Calculated properties

Au2InSb (Pmmn, No. 59) by PBEsol → unit-cell volume 179.6 Å³, number of formula units Z 2
TiFeCo2 (Fm-3m) by PBE → conventional cell volume (16 atoms) 198.0 Å³
CF5NS2 (P-1, No. 2) by r2SCAN+D3(BJ) → cell volume V (Z = 2) 267.8 Å³
Zn6RhNiSr2 (Fm-3m, No. 225) by r²SCAN → conventional cell volume (Z = 4) 832.0 Å³
Au2CaAsTe (P3m1, No. 156) by r²SCAN → volume of the conventional unit cell (Z = 1) 127.4 Å³, volume per atom 25.49 Å³
Sr2Sb2Te (I4/mmm, No. 139) by SevenNet-l3i5 (machine-learned potential) → unit cell volume 352.3 Å³, number of formula units Z 2
Mn3ScBa2O7 (Pmmm, No. 47) by PBE+U → cell volume V (Z = 1) 182.4 Å³
BeTbCsSe3 (Cmcm, No. 63) by r2SCAN+rVV10 → cell volume V 688.8 Å³, number of formula units Z 4, volume per atom 28.70 Å³
Ag2Te2Se (C2/m, No. 12) by MACE-MPA-0 (machine-learned potential) → unit cell volume (10 atoms) 271.8 Å³
Mn2O3F (Amm2) by r2SCAN+rVV10 → volume of the conventional unit cell 120.8 Å³, number of formula units Z 2
Cd2SrC3N6 (C2/m, No. 12) by r²SCAN → volume of the unit cell 345.9 Å³, number of formula units Z 2
TiAgNaF6 (P-31c, No. 163) by r²SCAN → unit cell volume (18 atoms) 252.2 Å³
vacancy-ordered double perovskite cesium hexachloromolybdate(IV) by MACE-MPA-0 (machine-learned potential) → volume of the unit cell (Z = 4) 1254 Å³
GeSi3 (Fmm2, No. 42) by GFN1-xTB (tight binding) → unit cell volume 379.2 Å³, number of formula units Z 4
AgSr2LiB2S6 (P21/c, No. 14) by r²SCAN → unit cell volume (48 atoms) 1049 Å³
GdEu2O2Cl3 (C2/m, No. 12) by PBE → unit cell volume (Z = 4) 735.4 Å³, volume per atom 22.98 Å³